Simulation summary

When rhombohedral Ba<sub>2</sub>BiTaO<sub>6</sub> is calculated with CHGNet 0.3.0 (machine-learned potential), the volume of the unit cell (hexagonal axes, 30 atoms) is 488.9 Å³ and the volume per atom is 16.30 Å³. We ran r2SCAN on Sn<sub>7</sub>Si in P-4m2 and found that its conventional cell volume is 265.4 Å³ and its number of formula units Z is 1. We ran r2SCAN+rVV10 on Hf<sub>2</sub>MoTi<sub>2</sub>S<sub>5</sub>Se<sub>5</sub> in Cm and found that its conventional cell volume (30 atoms) is 658.7 Å³ and its volume per atom is 21.96 Å³. When KMgAs in P4/nmm is calculated with RPBE, the volume of the unit cell (6 atoms) is 172.7 Å³. When SrCo<sub>2</sub>NbN<sub>3</sub> in P4/nmm is calculated with r2SCAN, the unit-cell volume is 189.6 Å³ and the number of atoms in the cell is 14. When LiCuIn<sub>2</sub>Te<sub>4</sub> in I-4 is calculated with PBEsol, the conventional cell volume (Z = 2) is 493.0 Å³. When RuWN<sub>2</sub> in R-3m is calculated with PBEsol, the conventional cell volume (hexagonal axes) is 116.8 Å³ and the number of atoms in the cell is 12. We ran PBEsol on ordered NiSi<sub>0.5</sub>Ge<sub>0.5</sub> in Pmc2<sub>1</sub> and found that its cell volume is 99.69 Å³ and its number of atoms in the cell is 8. We ran TM on Sr<sub>2</sub>Cu in Fm-3m and found that its unit cell volume (12 atoms) is 426.4 Å³. When KNaTaNbO<sub>6</sub> in Pmmm is calculated with revPBE, the volume of the unit cell is 130.3 Å³, the number of atoms in the cell is 10 and the volume per atom is 13.03 Å³. When YAlO<sub>3</sub> (yttrium orthoaluminate) in Pnma is calculated with PBEsol, the unit-cell volume (20 atoms) is 202.6 Å³ and the volume per atom is 10.13 Å³. When Ca2Cu5Co4AuGe4O24 in Fddd is calculated with r2SCAN, the cell volume V is 2982 Å³, the number of atoms in the cell is 320 and the volume per atom is 9.320 Å³. When SnSiFe6Ge4 in P6/mmm is calculated with PBEsol, the conventional cell volume (Z = 1) is 169.9 Å³. When monoclinic Cs2RbTaS2Se2 in P2 is calculated with PBEsol, the cell volume is 582.7 Å³, the number of formula units Z is 2 and the volume per atom is 36.42 Å³. When Cs4Hg3Zn3Si2Se12 in C2/c is calculated with r2SCAN, the cell volume is 2964 Å³ and the number of formula units Z is 4. We ran r2SCAN on BaSrAu<sub>4</sub> in P6/mmm and found that its volume of the unit cell is 161.1 Å³ and its number of formula units Z is 1. When Tl<sub>2</sub>InI<sub>3</sub> in Cmmm is calculated with r2SCAN+rVV10, the conventional cell volume is 473.2 Å³ and the number of atoms in the cell is 12. We ran HSE12 on Ti2AlRh in P4/mmm and found that its conventional cell volume (4 atoms) is 59.72 Å³. When TaNb<sub>2</sub>W<sub>2</sub>Ru in Cmmm is calculated with GAM, the unit cell volume (12 atoms) is 199.0 Å³. When Ca<sub>5</sub>Tl<sub>4</sub>Sn in P4/mmm is calculated with MACE-MPA-0 (machine-learned potential), the conventional cell volume is 294.1 Å³ and the number of formula units Z is 1. When AgAu<sub>3</sub> in I4/mmm is calculated with r2SCAN, the cell volume V (8 atoms) is 139.7 Å³. When GeSnO<sub>4</sub> in Cmmm is calculated with PBEsol, the unit cell volume is 129.5 Å³ and the number of formula units Z is 2. We ran PBE on SnO2 in Cc and found that its unit-cell volume (24 atoms) is 558.3 Å³ and its volume per atom is 23.26 Å³. We ran PBEsol on Rh in Fm-3m and found that its unit cell volume is 54.59 Å³, its number of atoms in the cell is 4 and its volume per atom is 13.65 Å³.